Simulation summary

| crystal | symmetry | case | functional | remark | result |
|---|---|---|---|---|---|
| ZrPtSi2 | No. 63 | (0 0 1)-oriented surface, slab thickness = 5.9 Å | HISS | - | average DOS within approximately ±0.2 eV of the Fermi level 0.539 states/eV per atom |
| V5Pd | No. 65 | pressure: 4.5 GPa | r2SCAN meta-GGA | - | average DOS within approximately ±0.2 eV of the Fermi level 0.831 states/eV per atom |
| VPbO2 | No. 166 | - | HSE06 hybrid DFT | doubtful: the cells may be in different spin or electronic states, so their differences needn't come from the stated change | average DOS within approximately ±0.2 eV of the Fermi level 0.105 states/eV per atom; spin polarization near the Fermi level 23.52 % |
| Ta3Ir5 | No. 38 | pressure: 12 GPa | r2SCAN+SOC | - | average DOS within approximately ±0.2 eV of the Fermi level 0.488 states/eV per atom |
| Mg4RhAg | No. 123 | - | SCAN+rVV10 | - | average DOS within approximately ±0.2 eV of the Fermi level 0.262 states/eV per atom |
| perovskite LaNiO3 | No. 167 | +1.2% uniaxial strain parallel to [1-100] | GGA-PBEsol | doubtful: the average over energy may be far from the value at the Fermi level itself, and can even change the other way | average DOS within approximately ±0.2 eV of the Fermi level 0.352 states/eV per atom |
| Ti2Cr | Cmcm | - | DFT-LDA | - | average DOS within approximately ±0.2 eV of the Fermi level 1.254 states/eV per atom |
| Pt5ZnSe | P4/mmm | - | AM05 | - | average DOS within approximately ±0.2 eV of the Fermi level 0.375 states/eV per atom |
| ScZrSi2P2 | No. 99 | - | optB86b-vdW | - | average DOS within approximately ±0.2 eV of the Fermi level 0.488 states/eV per atom |
| MnNi5Cu2 | No. 139 | pressure: 8 GPa | GGA-PBEsol | - | average DOS within approximately ±0.2 eV of the Fermi level 1.152 states/eV per atom; spin polarization near the Fermi level -0.53 %; maximum local spin moment 2.771 Bohr magnetons |
| BaMg | P4/mmm | - | MS1 | - | average DOS within approximately ±0.2 eV of the Fermi level 0.841 states/eV per atom; avg. Fermi velocity v_F 5.166 10⁵ m/s |
| infinite-layer CaCuO2 | - | uniaxial [110] strain of +1.5%, laterally clamped | DFT-LDA | - | average DOS within approximately ±0.2 eV of the Fermi level 0.176 states/eV per atom; avg. Fermi velocity v_F 6.657 10⁵ m/s; strain energy 2.777 meV/atom; uniaxial stress σ (positive in tension) 5.732 GPa |
| PtCo3Al4 | No. 123 | +1.5% uniaxial strain parallel to [110] | MVS | - | average DOS within approximately ±0.2 eV of the Fermi level 0.366 states/eV per atom |
| AuAl | No. 11 | +0.5% uniaxial strain parallel to [001] | GGA-PBEsol | - | average DOS within approximately ±0.2 eV of the Fermi level 0.231 states/eV per atom; strain energy 0.198 meV/atom; uniaxial stress σ (positive in tension) 0.768 GPa |
| SrMnSi | - | (100) film, thickness: approx. 10 Å, indexing: ordered cell, substitution: Ba for outermost Sr | r2SCAN meta-GGA | - | average DOS within approximately ±0.2 eV of the Fermi level 0.636 states/eV per atom; spin polarization near the Fermi level 0.17 %; maximum local spin moment 3.050 Bohr magnetons |
| Ca2MgNi4Al3 | P-4m2 | -0.8% uniaxial strain along [001] | r2SCAN meta-GGA | doubtful | average DOS within approximately ±0.2 eV of the Fermi level 0.535 states/eV per atom |
| Zr3TiO | No. 221 | - | rSCAN | - | average DOS within approximately ±0.2 eV of the Fermi level 0.790 states/eV per atom |
| Gd2Au2In | No. 127 | - | r2SCAN meta-GGA | - | average DOS within approximately ±0.2 eV of the Fermi level 0.525 states/eV per atom; modulus of rigidity (Hill average) 36.65 GPa; isotropic Young's modulus in the Voigt–Reuss–Hill (VRH) scheme 96.23 GPa; elastic constant C11 125.2 GPa; elastic constant C12 68.20 GPa; elastic constant C13 67.24 GPa |
| UCuGa | P63/mmc | (10-10) surface, 11.9 Å film | PBEsol+SOC | - | average DOS within approximately ±0.2 eV of the Fermi level 1.666 states/eV per atom; maximum local spin moment 2.094 Bohr magnetons; magnitude of the largest atomic orbital magnetic moment 1.018 Bohr magnetons |
| YHfSb | No. 129 | - | HSE06 hybrid DFT | - | average DOS within approximately ±0.2 eV of the Fermi level 0.581 states/eV per atom |
| SrRu2Ga2 | No. 139 | - | WC | - | average DOS within approximately ±0.2 eV of the Fermi level 1.075 states/eV per atom |
| TiMoC | No. 31 | - | HSE12+SOC | - | average DOS within approximately ±0.2 eV of the Fermi level 0.103 states/eV per atom |
| PtPbBiO6 | No. 149 | - | r2SCAN+rVV10 | - | average DOS within approximately ±0.2 eV of the Fermi level 0.295 states/eV per atom |
| AlSe | Fm-3m | on the lattice of InSe | rev-vdW-DF2 | - | average DOS within approximately ±0.2 eV of the Fermi level 0.572 states/eV per atom; avg. Fermi velocity v_F 7.067 10⁵ m/s |